Calculated properties

At the r2SCAN level, Sc3MgPd4 in I4/mmm shows a volume of 17.4 Å³/atom. According to r²SCAN+U, F9 Tl3 V1 Zn2 in P-3m1 has a magnetic moment of 0.20 μB/atom. At the r2SCAN level, Fe3 P1 Ti2 in P6_3/mmc shows a formation energy of -0.55 eV/atom. According to BEEF-vdW, Reuss's bound, as under hydrostatic pressure, matlockite-type PbBrF has a bulk modulus of 11 GPa. According to PET-OMAD-S (machine-learned potential), Cd5 S2 Te4 Zn1 in P3m1 has a lowest optical phonon at the zone centre (negative if imaginary) of 18.70 cm⁻¹. At the r2SCAN level, C5 Ta6 in C2/m shows a plasma frequency of 3.87 eV, a rms Fermi velocity of 4.76 ×10⁵ m/s, a resistivity times mean free path of 17.0 ×10⁻¹⁶ Ω m², a lowest plasma frequency of 3.37 eV, a highest plasma frequency of 4.16 eV and a resistivity times mean free path along best axis of 15.3 ×10⁻¹⁶ Ω m². According to HSE06, Al1 Cs1 Ga1 Rb1 S4 in C2 (remark: doubtful: it includes the strain energy of another functional's geometry) has an energy of mixing from CsRbAl2S4 and CsRbGa2S4 in the C2 structure of 0.990 meV/atom. At the r2SCAN level, Cr5 V1 in Cmmm shows a shear modulus of 97.7 GPa, a Young's modulus of 229 GPa, a Poisson ratio of 0.17, a density of 6.65 g/cm³, a hydrostatic bulk modulus of 116 GPa and a universal anisotropy index of 0.28. According to r²SCAN+rVV10, Ag1 Br5 Pb2 in C2/c has an energy above hull of 0.0 meV/atom, a cohesive energy of 3.00 eV/atom, a density of 6.62 g/cm³ and a formation energy with spin-orbit coupling of -0.825 eV/atom. According to r²SCAN+rVV10, C11H8Cl2N2OS in P-1 has a mean Bader charge (C) of 0.26 e, a mean Bader charge (H) of 0.15 e, a mean Bader charge (O) of -1.22 e, a mean Bader charge (N) of -1.34 e, a mean Bader charge (S) of 0.37 e and a mean Bader charge (Cl) of -0.25 e. At the r²SCAN+rVV10 level, non-crystalline (Al2O3)0.657(B2O3)0.2(Li2O)0.048(SiO2)0.095 (remark: a learned potential made the glass) shows a density of 2.841 g/cm³, a Young's modulus of 121.237 GPa, a mean coordination of the cations of 4.196, a mean bond length of 1.738 Å and a formation energy of -3.011 eV/atom. According to WC, half-Heusler TiPtGe has a calculated band gap of 0.88 eV. At the r2SCAN level, In2 S6 Ta3 in R32 shows a formation energy of -1.07 eV/atom. At the r2SCAN level, Ga2 La2 Si1 in C2/m shows a colour CIELAB (L*) of 75, a colour CIELAB (a*) of 0.00, a colour CIELAB (b*) of 3 and a colour CIELAB (C*) of 3. At the HSE06 level, a (010)-oriented As3 B1 Ga3 N1 surface in Cm (7.3 Å thick layer) shows a calculated band gap of 1.73 eV. At the r2SCAN level, Ni1 Ru2 Sc3 in Cmmm shows a volume of 16.0 Å³/atom.